Compound & Symmetry & System & Theory & Result \\
\hline
Pb₀.₂₅Fe₀.₇₅Pt₃ & Pm3̄m & statistically disordered mixed crystal & DFT (r2SCAN) & average Fe–Pt nearest-neighbor distance 2.76 Å; average Pb–Pt nearest-neighbor distance 2.86 Å \\
ZrSn2S3Se3 & P3m1 & - & evGW0@r²SCAN & computed E_g (direct) 1.708 eV \\